Calculated properties

| crystal | space group | functional | result |
|---|---|---|---|
| CuBiTe2 | R-3m | GGA-PBEsol | cell volume V (hexagonal axes) 308.3 Å³; number of atoms in the cell 12 |
| cubic O₃SrTi | Pm3̄m | GGA-PBEsol | cell volume V (Z = 1) 59.27 Å³; volume per atom 11.85 Å³ |
| In6As | R-3m | GGA-PBE | cell volume V (hexagonal axes) 1442 Å³; number of atoms in the cell 42 |
| Sc2Co3In | P63/mmc | r²SCAN | cell volume V 191.2 Å³; number of formula units Z 2 |